ZnCd2Te2S (space group Cmc21, no. 36)
functional: r2SCAN+rVV10
volume of the unit cell: 689.8 Å³
number of atoms in the cell: 24

NiTh2P2 (space group P63/mmc, no. 194)
functional: r2SCAN meta-GGA
volume of the unit cell: 208.8 Å³
number of formula units Z: 2

TaAu (space group P4/mmm)
functional: PET-OMAD-S (machine-learned potential)
volume of the unit cell: 33.74 Å³
number of formula units Z: 1
volume per atom: 16.87 Å³

Mo6VNb (space group P4/mmm, no. 123)
functional: r2SCAN meta-GGA
volume of the unit cell: 124.6 Å³
number of formula units Z: 1

SnSi2O6 (space group C222)
functional: CHGNet 0.3.0 (machine-learned potential)
volume of the unit cell (18 atoms): 303.8 Å³

Ga2Ge7 (space group P-3m1, no. 164)
functional: r2SCAN meta-GGA
volume of the unit cell (Z = 8): 1592 Å³

Cu6PtPd (space group Fm-3m, no. 225)
functional: PET-OMat-S (machine-learned potential)
volume of the unit cell (32 atoms): 409.6 Å³

MnKO2 (space group C2/m, no. 12)
functional: r2SCAN+U+rVV10
volume of the unit cell (Z = 6): 314.9 Å³
volume per atom: 13.12 Å³

Pd2Pt6GeSi7 (space group Pm)
functional: r2SCAN meta-GGA
volume of the unit cell: 244.3 Å³
number of formula units Z: 1

antifluorite disodium selenide
functional: vdW-DF2
volume of the unit cell: 326.6 Å³
number of atoms in the cell: 12
volume per atom: 27.22 Å³

LaI3 (space group Cmcm)
functional: r2SCAN+D3(BJ)
volume of the unit cell: 631.1 Å³
number of atoms in the cell: 16
volume per atom: 39.44 Å³

elemental silicon
functional: rVV10
volume of the unit cell: 165.0 Å³
number of atoms in the cell: 8